Simulation summary

BeHgS$_{2}$ (Pna2$_{1}$, orthorhombic) / r2SCAN / S$_{vib}$(50 K) 20.0 J/(mol K) / S$_{vib}$(100 K) 43.2 J/(mol K) / S$_{vib}$(200 K) 83.6 J/(mol K) / S$_{vib}$(298 K) 114.8 J/(mol K) / S$_{vib}$(600 K) 178.4 J/(mol K) / S$_{vib}$(1000 K) 228.0 J/(mol K)
Cl$_{8}$Hg$_{2}$PdTl$_{2}$ (C2/m, monoclinic) / r2SCAN+rVV10 / S$_{vib}$(50 K) 140 J/(mol K) / S$_{vib}$(100 K) 281 J/(mol K) / S$_{vib}$(200 K) 467 J/(mol K) / S$_{vib}$(298 K) 588 J/(mol K) / S$_{vib}$(600 K) 807 J/(mol K) / S$_{vib}$(1000 K) 972 J/(mol K)
kieserite-type FeSO$_{4}$·H$_{2}$O / r2SCAN+U / S$_{vib}$(50 K) 9.9 J/(mol K) / S$_{vib}$(100 K) 36.9 J/(mol K) / S$_{vib}$(200 K) 90.9 J/(mol K) / S$_{vib}$(298 K) 136.8 J/(mol K) / S$_{vib}$(600 K) 243.9 J/(mol K) / S$_{vib}$(1000 K) 338.4 J/(mol K)
Ca$_{6}$NP$_{3}$ (R-3, rhombohedral) / r2SCAN+rVV10 / S$_{vib}$(50 K) 21 J/(mol K) / S$_{vib}$(100 K) 79 J/(mol K) / S$_{vib}$(200 K) 195 J/(mol K) / S$_{vib}$(298 K) 281 J/(mol K) / S$_{vib}$(600 K) 446 J/(mol K) / S$_{vib}$(1000 K) 572 J/(mol K)
Ag$_{2}$Cs$_{2}$S$_{4}$Ti (P4$_{2}$/mcm, tetragonal) / r2SCAN+rVV10 / S$_{vib}$(50 K) 67.5 J/(mol K) / S$_{vib}$(100 K) 150.3 J/(mol K) / S$_{vib}$(200 K) 270.0 J/(mol K) / S$_{vib}$(298 K) 350.1 J/(mol K) / S$_{vib}$(600 K) 500.4 J/(mol K) / S$_{vib}$(1000 K) 613.8 J/(mol K)
antifluorite ORb$_{2}$ / r2SCAN+rVV10 / S$_{vib}$(50 K) 20.7 J/(mol K) / S$_{vib}$(100 K) 51.6 J/(mol K) / S$_{vib}$(200 K) 95.4 J/(mol K) / S$_{vib}$(298 K) 123.3 J/(mol K) / S$_{vib}$(600 K) 174.6 J/(mol K) / S$_{vib}$(1000 K) 212.4 J/(mol K)
Zn3As2O6 (Pbam) / r2SCAN / S$_{vib}$(50 K) 29 J/(mol K) / S$_{vib}$(100 K) 82 J/(mol K) / S$_{vib}$(200 K) 180 J/(mol K) / S$_{vib}$(298 K) 258 J/(mol K) / S$_{vib}$(600 K) 425 J/(mol K) / S$_{vib}$(1000 K) 558 J/(mol K)
C$_{9}$H$_{6}$N$_{12}$S$_{4}$Zn$_{4}$ (R3m, rhombohedral) / r2SCAN+rVV10 / S$_{vib}$(50 K) 70 J/(mol K) / S$_{vib}$(100 K) 196 J/(mol K) / S$_{vib}$(200 K) 410 J/(mol K) / S$_{vib}$(298 K) 578 J/(mol K) / S$_{vib}$(600 K) 966 J/(mol K) / S$_{vib}$(1000 K) 1326 J/(mol K)
Ba$_{3}$HfO$_{9}$V$_{2}$ (C2, monoclinic) / r2SCAN+U / S$_{vib}$(50 K) 21 J/(mol K) / S$_{vib}$(100 K) 86 J/(mol K) / S$_{vib}$(200 K) 220 J/(mol K) / S$_{vib}$(298 K) 332 J/(mol K) / S$_{vib}$(600 K) 564 J/(mol K) / S$_{vib}$(1000 K) 748 J/(mol K)
Co8RhS8 (Fm-3m) / r2SCAN / S$_{vib}$(50 K) 15 J/(mol K) / S$_{vib}$(100 K) 78 J/(mol K) / S$_{vib}$(200 K) 236 J/(mol K) / S$_{vib}$(298 K) 369 J/(mol K) / S$_{vib}$(600 K) 641 J/(mol K) / S$_{vib}$(1000 K) 852 J/(mol K)
Ba$_{2}$ClF$_{7}$Ni$_{2}$ (P2$_{1}$/m, monoclinic) / r2SCAN+U / S$_{vib}$(50 K) 31 J/(mol K) / S$_{vib}$(100 K) 103 J/(mol K) / S$_{vib}$(200 K) 239 J/(mol K) / S$_{vib}$(298 K) 340 J/(mol K) / S$_{vib}$(600 K) 536 J/(mol K) / S$_{vib}$(1000 K) 686 J/(mol K)
Ca$_{3}$Ge$_{2}$Sr (Pmc2$_{1}$, orthorhombic) / r2SCAN / S$_{vib}$(50 K) 28.2 J/(mol K) / S$_{vib}$(100 K) 86.4 J/(mol K) / S$_{vib}$(200 K) 173.4 J/(mol K) / S$_{vib}$(298 K) 229.8 J/(mol K) / S$_{vib}$(600 K) 332.4 J/(mol K) / S$_{vib}$(1000 K) 408.0 J/(mol K)
CdO$_{4}$S (Cmcm, orthorhombic) / r2SCAN / S$_{vib}$(50 K) 13.8 J/(mol K) / S$_{vib}$(100 K) 40.8 J/(mol K) / S$_{vib}$(200 K) 87.0 J/(mol K) / S$_{vib}$(298 K) 123.0 J/(mol K) / S$_{vib}$(600 K) 204.0 J/(mol K) / S$_{vib}$(1000 K) 273.0 J/(mol K); vs measured: CdO4S (orthorhombic, Pmn21): standard entropy = 123 J/(mol K) (298 K)
chalcopyrite As$_{2}$BeSi / r2SCAN / S$_{vib}$(50 K) 6.0 J/(mol K) / S$_{vib}$(100 K) 23.6 J/(mol K) / S$_{vib}$(200 K) 59.6 J/(mol K) / S$_{vib}$(298 K) 89.6 J/(mol K) / S$_{vib}$(600 K) 151.6 J/(mol K) / S$_{vib}$(1000 K) 200.8 J/(mol K)
Mg$_{4}$SSe$_{3}$ (Pmn2$_{1}$, orthorhombic) / r2SCAN+rVV10 / S$_{vib}$(50 K) 28.0 J/(mol K) / S$_{vib}$(100 K) 80.8 J/(mol K) / S$_{vib}$(200 K) 175.2 J/(mol K) / S$_{vib}$(298 K) 244.0 J/(mol K) / S$_{vib}$(600 K) 376.0 J/(mol K) / S$_{vib}$(1000 K) 476.0 J/(mol K)
Na$_{2}$S$_{5}$ (Pnma, orthorhombic) / r2SCAN / S$_{vib}$(50 K) 28.7 J/(mol K) / S$_{vib}$(100 K) 82.6 J/(mol K) / S$_{vib}$(200 K) 169.4 J/(mol K) / S$_{vib}$(298 K) 229.6 J/(mol K) / S$_{vib}$(600 K) 345.1 J/(mol K) / S$_{vib}$(1000 K) 432.6 J/(mol K)
LiInMo3O8 (P3m1) / r2SCAN+U / S$_{vib}$(50 K) 8 J/(mol K) / S$_{vib}$(100 K) 36 J/(mol K) / S$_{vib}$(200 K) 118 J/(mol K) / S$_{vib}$(298 K) 199 J/(mol K) / S$_{vib}$(600 K) 386 J/(mol K) / S$_{vib}$(1000 K) 542 J/(mol K)
MnSe$_{3}$Zn$_{2}$ (Cc, monoclinic) / r2SCAN / S$_{vib}$(50 K) 30.0 J/(mol K) / S$_{vib}$(100 K) 81.6 J/(mol K) / S$_{vib}$(200 K) 164.4 J/(mol K) / S$_{vib}$(298 K) 219.6 J/(mol K) / S$_{vib}$(600 K) 321.0 J/(mol K) / S$_{vib}$(1000 K) 397.2 J/(mol K)
AlCa$_{3}$Na$_{3}$P$_{4}$ (P6$_{3}$mc, hexagonal) / r2SCAN / S$_{vib}$(50 K) 24 J/(mol K) / S$_{vib}$(100 K) 97 J/(mol K) / S$_{vib}$(200 K) 231 J/(mol K) / S$_{vib}$(298 K) 327 J/(mol K) / S$_{vib}$(600 K) 510 J/(mol K) / S$_{vib}$(1000 K) 648 J/(mol K)
BeF$_{4}$H$_{4}$LiN (Pna2$_{1}$, orthorhombic) / r2SCAN / S$_{vib}$(50 K) 15 J/(mol K) / S$_{vib}$(100 K) 50 J/(mol K) / S$_{vib}$(200 K) 117 J/(mol K) / S$_{vib}$(298 K) 173 J/(mol K) / S$_{vib}$(600 K) 297 J/(mol K) / S$_{vib}$(1000 K) 406 J/(mol K)
Mn4Al11 (P-1) / r2SCAN / S$_{vib}$(50 K) 12 J/(mol K) / S$_{vib}$(100 K) 70 J/(mol K) / S$_{vib}$(200 K) 220 J/(mol K) / S$_{vib}$(298 K) 342 J/(mol K) / S$_{vib}$(600 K) 584 J/(mol K) / S$_{vib}$(1000 K) 771 J/(mol K)
CaCuIrO$_{5}$ (P1, triclinic) / r2SCAN / S$_{vib}$(50 K) 12.8 J/(mol K) / S$_{vib}$(100 K) 44.8 J/(mol K) / S$_{vib}$(200 K) 112.0 J/(mol K) / S$_{vib}$(298 K) 168.0 J/(mol K) / S$_{vib}$(600 K) 289.6 J/(mol K) / S$_{vib}$(1000 K) 387.2 J/(mol K)
I$_{6}$PaTi (P-31m, trigonal) / r2SCAN+U+rVV10 / S$_{vib}$(50 K) 101.6 J/(mol K) / S$_{vib}$(100 K) 202.4 J/(mol K) / S$_{vib}$(200 K) 328.0 J/(mol K) / S$_{vib}$(298 K) 405.6 J/(mol K) / S$_{vib}$(600 K) 543.2 J/(mol K) / S$_{vib}$(1000 K) 644.8 J/(mol K)
α-Zr (P6$_{3}$/mmc, hexagonal) / r2SCAN / S$_{vib}$(50 K) 4.4 J/(mol K) / S$_{vib}$(100 K) 14.2 J/(mol K) / S$_{vib}$(200 K) 28.8 J/(mol K) / S$_{vib}$(298 K) 38.3 J/(mol K) / S$_{vib}$(600 K) 55.4 J/(mol K) / S$_{vib}$(1000 K) 68.0 J/(mol K); vs measured: standard entropy = 9.18 cal/(mol K) (298 K)
O$_{2}$RbYb (R-3m, rhombohedral) / r2SCAN / S$_{vib}$(50 K) 11.6 J/(mol K) / S$_{vib}$(100 K) 36.4 J/(mol K) / S$_{vib}$(200 K) 79.6 J/(mol K) / S$_{vib}$(298 K) 112.4 J/(mol K) / S$_{vib}$(600 K) 177.2 J/(mol K) / S$_{vib}$(1000 K) 226.8 J/(mol K)
Al$_{5}$N$_{3}$O$_{3}$ (Pmm2, orthorhombic) / r2SCAN / S$_{vib}$(50 K) 2 J/(mol K) / S$_{vib}$(100 K) 16 J/(mol K) / S$_{vib}$(200 K) 67 J/(mol K) / S$_{vib}$(298 K) 124 J/(mol K) / S$_{vib}$(600 K) 268 J/(mol K) / S$_{vib}$(1000 K) 397 J/(mol K)
AsGaSeSi (P3m1, trigonal) / r2SCAN+rVV10 / S$_{vib}$(50 K) 14.4 J/(mol K) / S$_{vib}$(100 K) 41.6 J/(mol K) / S$_{vib}$(200 K) 89.2 J/(mol K) / S$_{vib}$(298 K) 123.2 J/(mol K) / S$_{vib}$(600 K) 189.2 J/(mol K) / S$_{vib}$(1000 K) 239.2 J/(mol K)
InPd$_{2}$Th$_{2}$ (P4/mbm, tetragonal) / r2SCAN / S$_{vib}$(50 K) 43.0 J/(mol K) / S$_{vib}$(100 K) 107.0 J/(mol K) / S$_{vib}$(200 K) 186.5 J/(mol K) / S$_{vib}$(298 K) 235.0 J/(mol K) / S$_{vib}$(600 K) 321.5 J/(mol K) / S$_{vib}$(1000 K) 385.0 J/(mol K)
NiAs-type STi / r2SCAN / S$_{vib}$(50 K) 1.4 J/(mol K) / S$_{vib}$(100 K) 9.0 J/(mol K) / S$_{vib}$(200 K) 28.8 J/(mol K) / S$_{vib}$(298 K) 45.0 J/(mol K) / S$_{vib}$(600 K) 77.4 J/(mol K) / S$_{vib}$(1000 K) 102.4 J/(mol K); vs measured: standard entropy = 13.5 cal/(mol K) (298 K)
BaCa$_{2}$OSb$_{2}$Sr (I4mm, tetragonal) / r2SCAN+rVV10 / S$_{vib}$(50 K) 32.9 J/(mol K) / S$_{vib}$(100 K) 97.3 J/(mol K) / S$_{vib}$(200 K) 194.6 J/(mol K) / S$_{vib}$(298 K) 259.0 J/(mol K) / S$_{vib}$(600 K) 378.0 J/(mol K) / S$_{vib}$(1000 K) 466.2 J/(mol K)
AuGaO$_{2}$ (P6$_{3}$/mmc, hexagonal) / r2SCAN / S$_{vib}$(50 K) 9.2 J/(mol K) / S$_{vib}$(100 K) 27.6 J/(mol K) / S$_{vib}$(200 K) 62.4 J/(mol K) / S$_{vib}$(298 K) 91.2 J/(mol K) / S$_{vib}$(600 K) 152.4 J/(mol K) / S$_{vib}$(1000 K) 201.2 J/(mol K)
oxide argyrodite BrLi$_{6}$O$_{5}$P / r2SCAN / S$_{vib}$(50 K) 14 J/(mol K) / S$_{vib}$(100 K) 56 J/(mol K) / S$_{vib}$(200 K) 146 J/(mol K) / S$_{vib}$(298 K) 228 J/(mol K) / S$_{vib}$(600 K) 412 J/(mol K) / S$_{vib}$(1000 K) 567 J/(mol K)